Computed values

ScPbSe3 (Cmc2_1, orthorhombic)
functional: MS-B86bl
remark: doubtful: it includes the strain energy of another functional's geometry
energy of formation: -0.91 eV/atom

CuMg2Co3O8 (R3m, rhombohedral)
functional: r²SCAN+U
effective density of valence states at 300 K: 3e+20 per cm³
distance to the next valence band of its spin: 0.24 eV
distance to the valence top of the other spin: 0.27 eV

RbC4O2N2H3S (C2/m, monoclinic), at 300 K
functional: r²SCAN
lattice thermal conductivity within one 100 nm grain (a): 0.51 W/(m K)

Zr2CoRu (Fm-3m, cubic)
functional: r²SCAN
reflectance (450 nm): 52 %
reflectance (550 nm): 48 %
reflectance (633 nm): 47 %
reflectance (650 nm): 47 %

MgCd2ZnTe4 (I-4, tetragonal)
functional: r²SCAN and r²SCAN+rVV10
largest Pockels coefficient: 4.75 pm/V
largest n3r: 84.0 pm/V
largest n3r over the permittivity along the field: 8.81 pm/V

K4SnTe2Se2 (Pnma, orthorhombic), at 300 K
functional: r²SCAN+rVV10
median free path (heat carriers): 13 nm
median speed (heat carriers): 1.4 km/s
median lifetime (heat carriers): 7.9 ps

Rb2Ag(SCN)3 (P2_1/c, monoclinic)
functional: r²SCAN
distance to the next valence band: 0.00 eV

K6CaCl8 (Fm-3m, cubic)
functional: r²SCAN+rVV10
mean Bader basin volume (K): 21.3 Å³
mean Bader basin volume (Ca): 13.1 Å³
mean Bader basin volume (Cl): 37.1 Å³